Computed values

Calculations on I2NaTl (R-3m) with r2SCAN+rVV10 yield an average Na Bader charge of 0.87 e, an average Tl Bader charge of 0.59 e and an average I Bader charge of -0.73 e.
With r2SCAN+SOC, we obtain for HfCrAs2 (P-3m1) a m_orb(Cr) for M ∥ c of -0.020 μB.
Calculations on Y2Rh3PtGa4 (P-4m2) with r2SCAN meta-GGA yield a theoretical SOC-corrected band gap of 0.00 eV.
Calculations on CoO6PdSr2 (P-1) with r2SCAN+U yield a maximum sphere-projected spin moment of 2.65 μB.